BiIn2Au8 (P-1); r2SCAN (remark: doubtful: two programs disagree under PBEsol); first-shell Au bond distance (max.) 3.231 Å
InAu (Pnma), ε_[100] = +1.2%, uniaxial; r2SCAN; first-shell Au bond distance (max.) 2.957 Å; average strain perpendicular to the loading direction -0.431 %